We ran r2SCAN meta-GGA on CaMg₂Te₃ (Immm, No. 71) (remark: without LO-TO splitting) and found that its highest-frequency Γ mode without LO–TO splitting is 209 cm^-1.

We ran r2SCAN+rVV10 on CuAu-I-type Ga₂SbAs (remark: without LO-TO splitting) and found that its highest-frequency Γ mode without LO–TO splitting is 248 cm^-1.

When Ca2ZnO3 (Pnma) is calculated with DFT (PBEsol) (remark: without LO-TO splitting), the highest-frequency Γ mode without LO–TO splitting is 563 cm^-1.

We ran MACE-MPA-0 (machine-learned potential) on Ti₆TaAl₅ (P2/m, No. 10) (remark: without LO-TO splitting) and found that its highest-frequency Γ mode without LO–TO splitting is 291 cm^-1.

We ran r2SCAN+U on Rb3Co(NO3)Cl4 (Pnma) (remark: without LO-TO splitting) and found that its highest-frequency Γ mode without LO–TO splitting is 1420 cm^-1.

We ran DFT (PBEsol) on Sn₂PbSi (P3m1, No. 156) (under 4.5 GPa) (remark: without LO-TO splitting) and found that its highest-frequency Γ mode without LO–TO splitting is 439 cm^-1.

We ran optPBE-vdW on SrMgPt2Al (I-4m2) (remark: without LO-TO splitting) and found that its highest-frequency Γ mode without LO–TO splitting is 300 cm^-1.

We ran r2SCAN meta-GGA on MgTaNi2 (P4/mmm) (remark: without LO-TO splitting) and found that its highest-frequency Γ mode without LO–TO splitting is 274 cm^-1.

When Hg₂Pd₃ (C2/m, No. 12) (at the lattice parameters of Hg₂Ag₃) is calculated with r2SCAN meta-GGA (remark: without LO-TO splitting), the highest-frequency Γ mode without LO–TO splitting is 123 cm^-1.

When PtAlNi (P3m1, No. 156) is calculated with SevenNet-0 (machine-learned potential) (remark: without LO-TO splitting), the highest-frequency Γ mode without LO–TO splitting is 413 cm^-1.

We ran DFT (PBEsol) on Ba2RuGaO6 (Fm-3m) (remark: not the ground state; without LO-TO splitting) and found that its highest-frequency Γ mode without LO–TO splitting is 731 cm^-1.

When LiThNTe (R3̄m, No. 166) is calculated with PET-MAD-S 1.6 (machine-learned potential) (remark: without LO-TO splitting), the highest-frequency Γ mode without LO–TO splitting is 514 cm^-1.